{"formula": "Sr2BiMnSe5", "sg": "Cmc2_1", "xc": "r2SCAN+rVV10", "formation energy relative to the convex hull [meV/atom]": 55, "atomization energy per atom [eV atom⁻¹]": 3.95, "DOS at the Fermi level [per eV per atom]": 0.33, "bare electronic specific heat coefficient γ [mJ/(mol K²)]": 7.11, "density ρ [g/cm³]": 5.67, "formation energy with SOC [eV atom⁻¹]": -1.317}
{"formula": "Sc2Zr2Co2In5", "sg": "P2/m", "xc": "r²SCAN", "formation energy relative to the convex hull [meV/atom]": 0.0, "atomization energy per atom [eV atom⁻¹]": 4.14, "DOS at the Fermi level [per eV per atom]": 0.53, "bare electronic specific heat coefficient γ [mJ/(mol K²)]": 13.8, "density ρ [g/cm³]": 7.16}
{"formula": "VW2Pt8", "sg": "C2/m", "xc": "r²SCAN", "formation energy relative to the convex hull [meV/atom]": 60, "atomization energy per atom [eV atom⁻¹]": 6.34, "DOS at the Fermi level [per eV per atom]": 0.88, "bare electronic specific heat coefficient γ [mJ/(mol K²)]": 22.9, "density ρ [g/cm³]": 19.76, "formation energy with SOC [eV atom⁻¹]": -0.317}
{"formula": "Ag6ZnIn", "sg": "P4/mmm", "xc": "r²SCAN", "formation energy relative to the convex hull [meV/atom]": 18, "atomization energy per atom [eV atom⁻¹]": 2.66, "DOS at the Fermi level [per eV per atom]": 0.27, "bare electronic specific heat coefficient γ [mJ/(mol K²)]": 5.20, "density ρ [g/cm³]": 9.85}
{"formula": "Ti3Ru2Ir", "sg": "P4/mmm", "xc": "r²SCAN", "formation energy relative to the convex hull [meV/atom]": 25, "atomization energy per atom [eV atom⁻¹]": 6.49, "DOS at the Fermi level [per eV per atom]": 0.52, "bare electronic specific heat coefficient γ [mJ/(mol K²)]": 7.38, "density ρ [g/cm³]": 10.23, "formation energy with SOC [eV atom⁻¹]": -0.857}
{"formula": "Ba3Zn2Ge4", "sg": "C2/m", "xc": "r²SCAN", "formation energy relative to the convex hull [meV/atom]": 0.0, "atomization energy per atom [eV atom⁻¹]": 3.35, "DOS at the Fermi level [per eV per atom]": 0.22, "bare electronic specific heat coefficient γ [mJ/(mol K²)]": 4.77, "density ρ [g/cm³]": 5.60}
{"formula": "Cu3MnGa2Se6", "sg": "Fdd2", "xc": "r²SCAN", "formation energy relative to the convex hull [meV/atom]": 5, "atomization energy per atom [eV atom⁻¹]": 3.55, "DOS at the Fermi level [per eV per atom]": 0.25, "bare electronic specific heat coefficient γ [mJ/(mol K²)]": 7.1, "density ρ [g/cm³]": 5.41}
{"formula": "CeTi4S8", "sg": "R-3m", "xc": "r²SCAN", "formation energy relative to the convex hull [meV/atom]": 9, "atomization energy per atom [eV atom⁻¹]": 5.31, "DOS at the Fermi level [per eV per atom]": 0.60, "bare electronic specific heat coefficient γ [mJ/(mol K²)]": 18.3, "density ρ [g/cm³]": 3.55}
{"formula": "Pd13S3", "sg": "Fd-3m", "xc": "r²SCAN", "formation energy relative to the convex hull [meV/atom]": 96, "atomization energy per atom [eV atom⁻¹]": 3.99, "DOS at the Fermi level [per eV per atom]": 0.72, "bare electronic specific heat coefficient γ [mJ/(mol K²)]": 27.2, "density ρ [g/cm³]": 10.35}
{"formula": "AuSi", "sg": "Cmcm", "xc": "r²SCAN", "formation energy relative to the convex hull [meV/atom]": 1, "atomization energy per atom [eV atom⁻¹]": 4.06, "DOS at the Fermi level [per eV per atom]": 0.04, "bare electronic specific heat coefficient γ [mJ/(mol K²)]": 0.18, "density ρ [g/cm³]": 8.49, "formation energy with SOC [eV atom⁻¹]": -0.031}
{"formula": "NiSbS", "sg": "P21/c", "xc": "r²SCAN", "formation energy relative to the convex hull [meV/atom]": 20, "atomization energy per atom [eV atom⁻¹]": 3.71, "DOS at the Fermi level [per eV per atom]": 0.41, "bare electronic specific heat coefficient γ [mJ/(mol K²)]": 2.88, "density ρ [g/cm³]": 6.51, "formation energy with SOC [eV atom⁻¹]": -0.329, "observed": "NiSbS (ullmannite, P213): density 6.65 g/cm³"}
{"formula": "La9B3C6I5", "sg": "Pmmn", "xc": "r²SCAN", "formation energy relative to the convex hull [meV/atom]": 0.0, "atomization energy per atom [eV atom⁻¹]": 5.56, "DOS at the Fermi level [per eV per atom]": 0.43, "bare electronic specific heat coefficient γ [mJ/(mol K²)]": 23.5, "density ρ [g/cm³]": 5.90, "formation energy with SOC [eV atom⁻¹]": -0.953}
{"formula": "Ba4PdIn", "sg": "P2_1/m", "xc": "r²SCAN", "formation energy relative to the convex hull [meV/atom]": 64, "atomization energy per atom [eV atom⁻¹]": 2.83, "DOS at the Fermi level [per eV per atom]": 0.93, "bare electronic specific heat coefficient γ [mJ/(mol K²)]": 13.14, "density ρ [g/cm³]": 5.15}
{"formula": "AcPa9O20", "sg": "P-1", "xc": "r²SCAN", "formation energy relative to the convex hull [meV/atom]": 0.0, "atomization energy per atom [eV atom⁻¹]": 7.78, "DOS at the Fermi level [per eV per atom]": 0.18, "bare electronic specific heat coefficient γ [mJ/(mol K²)]": 12.9, "density ρ [g/cm³]": 10.4, "formation energy with SOC [eV atom⁻¹]": -3.865}
{"formula": "MgTi", "sg": "Cmme", "xc": "r²SCAN", "formation energy relative to the convex hull [meV/atom]": 28, "atomization energy per atom [eV atom⁻¹]": 3.17, "DOS at the Fermi level [per eV per atom]": 0.50, "bare electronic specific heat coefficient γ [mJ/(mol K²)]": 2.38, "density ρ [g/cm³]": 3.08}
{"formula": "Sr2CoReO6", "sg": "R-3", "xc": "r2SCAN+U", "formation energy relative to the convex hull [meV/atom]": 0.0, "DOS at the Fermi level [per eV per atom]": 0.11, "bare electronic specific heat coefficient γ [mJ/(mol K²)]": 2.5, "density ρ [g/cm³]": 6.94, "formation energy with SOC [eV atom⁻¹]": -2.427}
{"formula": "SrPdPuS3", "sg": "P2_1/m", "xc": "r²SCAN", "formation energy relative to the convex hull [meV/atom]": 73, "atomization energy per atom [eV atom⁻¹]": 4.75, "DOS at the Fermi level [per eV per atom]": 0.48, "bare electronic specific heat coefficient γ [mJ/(mol K²)]": 6.84, "density ρ [g/cm³]": 6.30, "formation energy with SOC [eV atom⁻¹]": -1.739}
{"formula": "Sc2Ir5Sb", "sg": "Pbam", "xc": "r²SCAN", "formation energy relative to the convex hull [meV/atom]": 0.0, "atomization energy per atom [eV atom⁻¹]": 6.53, "DOS at the Fermi level [per eV per atom]": 0.45, "bare electronic specific heat coefficient γ [mJ/(mol K²)]": 8.48, "density ρ [g/cm³]": 15.45, "formation energy with SOC [eV atom⁻¹]": -0.722}
{"formula": "YFe3Ge2", "sg": "C2/m", "xc": "r²SCAN", "formation energy relative to the convex hull [meV/atom]": 22, "atomization energy per atom [eV atom⁻¹]": 4.69, "DOS at the Fermi level [per eV per atom]": 0.36, "bare electronic specific heat coefficient γ [mJ/(mol K²)]": 5.10, "density ρ [g/cm³]": 6.98}
{"formula": "BaAgIn3", "sg": "I4mm", "xc": "r²SCAN", "formation energy relative to the convex hull [meV/atom]": 0.0, "atomization energy per atom [eV atom⁻¹]": 2.89, "DOS at the Fermi level [per eV per atom]": 0.40, "bare electronic specific heat coefficient γ [mJ/(mol K²)]": 4.70, "density ρ [g/cm³]": 6.93}
{"formula": "NbVRh", "sg": "Imma", "xc": "r²SCAN", "formation energy relative to the convex hull [meV/atom]": 25, "atomization energy per atom [eV atom⁻¹]": 5.87, "DOS at the Fermi level [per eV per atom]": 0.95, "bare electronic specific heat coefficient γ [mJ/(mol K²)]": 6.75, "density ρ [g/cm³]": 9.03}
{"formula": "Mn2Rh2O7", "sg": "Fd-3m", "xc": "r2SCAN+U", "formation energy relative to the convex hull [meV/atom]": 152, "DOS at the Fermi level [per eV per atom]": 0.46, "bare electronic specific heat coefficient γ [mJ/(mol K²)]": 11.9, "density ρ [g/cm³]": 6.12}
{"formula": "FePuF6", "sg": "P-1", "xc": "r2SCAN+U", "formation energy relative to the convex hull [meV/atom]": 74, "DOS at the Fermi level [per eV per atom]": 0.59, "bare electronic specific heat coefficient γ [mJ/(mol K²)]": 11.04, "density ρ [g/cm³]": 5.62, "formation energy with SOC [eV atom⁻¹]": -3.359}
{"formula": "Na5TeO6", "sg": "C2/m", "xc": "r²SCAN", "formation energy relative to the convex hull [meV/atom]": 36, "atomization energy per atom [eV atom⁻¹]": 3.64, "DOS at the Fermi level [per eV per atom]": 0.55, "bare electronic specific heat coefficient γ [mJ/(mol K²)]": 15.5, "density ρ [g/cm³]": 3.79, "formation energy with SOC [eV atom⁻¹]": -1.573}